DFT results

- Ru<sub>2</sub>YBa<sub>3</sub>O<sub>9</sub> [P6<sub>3</sub>/mmc, #194]: r2SCAN + spin-orbit coupling MAE/V -2.86 MJ/m³, E<sub>MCA</sub> -2.0 meV per magnetic atom
- C8HCsN4O2 [P-1], holes: r2SCAN + spin-orbit coupling largest ratio of power factor to scattering time at room temperature 9.8 ×10¹⁰ W/(m K² s), largest ratio of power factor to scattering time at 600 K 16 ×10¹⁰ W/(m K² s), largest ratio of power factor to scattering time at 900 K 17 ×10¹⁰ W/(m K² s)
- NbZrS<sub>3</sub> [Cm, #8]: r2SCAN+rVV10 magnetic moment per atom 0.00 μB per atom
- CaF2-type CoSi<sub>2</sub>: B3LYP enthalpy of formation -0.10 eV atom⁻¹; vs experimental value: formation enthalpy = -24.6 kcal/mol (298 K)
- Ga<sub>2</sub>Y<sub>5</sub>B<sub>8</sub> [P4/mbm, #127]: r2SCAN meta-GGA imaginary part of the interband dielectric function at 3 eV 8.9, imaginary part of the interband dielectric function at 5 eV 8.1
- AlZn<sub>2</sub>Sc [Amm2, #38]: r2SCAN meta-GGA average Bader volume of Sc 11.5 Å^3, average Bader volume of Zn 18.5 Å^3, average Bader volume of Al 17.2 Å^3
- amorphous AlZrHfON (32.1 at.% Al, 6.1 at.% Zr, 5.2 at.% Hf, 28.3 at.% O and 28.3 at.% N): r2SCAN+rVV10 (remark: a learned potential made the glass) density 4.547 g/cm^3, Young's modulus E 178.563 GPa, avg. CN of cations 4.591, mean nearest-neighbour bond distance 1.949 Å, formation energy relative to the pure elements -2.329 eV atom⁻¹
- SiSeS [P2<sub>1</sub>/c, #14]: r2SCAN+rVV10 hull distance 5 meV/atom, atomisation energy per atom 4.15 eV atom⁻¹, density 3.08 g/cm^3; vs experimental value: SiSeS (phase not stated): density = 2.67 g/cm³ (orthorhombic, shock-synthesised, X-ray density)
- Cu2ZnO4 [I41/amd]: HSE06 hybrid DFT electronic contribution to the dielectric constant 5.68, n 2.38, optical anisotropy Δn 0.802, below-gap reflectance 0.167, electronic part of the polarisability (α<sub>el</sub>) 11.1 Å³ per formula unit
- Li3Tm3ZrS8 [R-3m]: r2SCAN meta-GGA (remark: 4f levels left out) computed direct band gap 2.00 eV
- amorphous SiAlBON (21.7 at.% Si, 9.5 at.% Al, 8.3 at.% B, 41.8 at.% O and 18.8 at.% N): r2SCAN meta-GGA (remark: a learned potential made the glass) dielectric constant κ (static) 5.661
- Ru<sub>2</sub>FeV [P4/mmm, #123]: r2SCAN + spin-orbit coupling MAE/V -1.48 MJ/m³, E<sub>MCA</sub> -0.49 meV per magnetic atom
- Bi<sub>2</sub>Rb<sub>2</sub>CsBr<sub>9</sub> [P-3m1, #164]: r2SCAN+rVV10 hull distance 18 meV/atom, atomisation energy per atom 2.86 eV atom⁻¹, density 4.60 g/cm^3, formation energy with SOC -1.320 eV atom⁻¹
- OsLi<sub>3</sub>O<sub>4</sub> [P2/c, #13]: r2SCAN meta-GGA electron effective mass at 9° from [10−1] 8.6 m_0, b-axis electron effective mass 11 m_0, electron effective mass at 9° from [101] 15 m_0
- ordered Sn<sub>0.375</sub>Si<sub>0.125</sub>Ge<sub>0.5</sub> [Amm2, #38]: MS-PBEl density of electronic states g(E) within roughly 0.2 eV on either side of the Fermi level 0.056 states/eV per atom
- Cs3NaCr2Cl9 [P-3m1]: r2SCAN+U+rVV10 shifted to the HSE06 gap computed E<sub>onset</sub> − E<sub>g</sub> 0.01 eV, direct absorption edge (α = 10 μm⁻¹) 0.67 eV, α<sub>dir</sub>(589 nm) 0.60 per μm, ideal PCE at 0.5 μm absorber thickness (direct transitions only) 12.5 %